Computed values

We ran r2SCAN+rVV10 on Co2CrTe4 [P-42m] (remark: not the ground state; doubtful) and found that its conventional cell volume is 178.1 Å³ and its number of formula units Z is 1.
When Hf1 Ti3 [No. 194] is calculated with r2SCAN, the cell volume V is 148.5 Å³ and the number of formula units Z is 2.
When Mo6 Nb1 Ru1 [No. 123] is calculated with PET-OMat-S (machine-learned potential), the volume of the conventional unit cell (8 atoms) is 126.9 Å³.
We ran r2SCAN+rVV10 on Ba1 In1 [No. 166] and found that its volume of the unit cell (hexagonal axes, 12 atoms) is 541.7 Å³.
When Cd3As2 [I41/acd] is calculated with revPBE+D3, the conventional cell volume (160 atoms) is 3990 Å³ and the volume per atom is 24.94 Å³.
We ran HSE06 on K1 S1 Tl1 [No. 11] and found that its unit cell volume (Z = 2) is 194.9 Å³.
When Ge1 Hf1 Ru2 [No. 123] is calculated with r2SCAN, the unit cell volume (Z = 1) is 60.90 Å³ and the volume per atom is 15.23 Å³.
When B1 Si2 Ta5 [No. 69] is calculated with PBE, the cell volume V is 967.0 Å³, the number of formula units Z is 8 and the volume per atom is 15.11 Å³.